Simulation summary

[rev-vdW-DF2] Mo2ZrS3Te3 (P3m1): unit cell volume (9 atoms) = 203.6 Å³